[r2SCAN] Y3Zn2In (space group P4/mmm): bulk modulus = 65 GPa
[r2SCAN] MnCoSb (space group Fm-3m): bulk modulus = 101 GPa
[r²SCAN+rVV10] BaLaCuS3 (space group Pnma): bulk modulus = 69 GPa
[r2SCAN] BiMgO3 (space group R3): bulk modulus = 123 GPa